DFT results

zircon-type ZrSiO$_4$ by HSE06 -> cell volume V (Z = 4) 261.4 Å³
ZnGdPO (R$\bar{3}$m) by HSE06 -> cell volume V (hexagonal axes) 407.3 Å³, number of formula units Z 6